Simulation summary

Cu2BaSi in Pmmn by r2SCAN → energy above the convex hull 6 meV atom⁻¹, energy of cohesion 3.91 eV/atom, N(EF) 0.28 per eV per atom, γ_bare 2.64 mJ/(mol K²), ρ 5.75 g/cm3
MnSn2 in I4/mcm by r2SCAN → energy above the convex hull 49 meV atom⁻¹, energy of cohesion 3.23 eV/atom, N(EF) 0.36 per eV per atom, γ_bare 2.55 mJ/(mol K²), ρ 7.68 g/cm3, ΔHf (incl. SOC) 0.019 eV/atom; vs measured: formation enthalpy = -27.4 kJ/mol (tetragonal, 298 K)
In5As3S3 in Pmm2 by r2SCAN+rVV10, harmonic, at constant volume → r2SCAN harmonic phonon heat capacity at 298 K 256 J/(mol K)
Ti2CSb in P63/mmc by r2SCAN, harmonic, at constant volume → r2SCAN harmonic phonon heat capacity at 298 K 82.8 J/(mol K)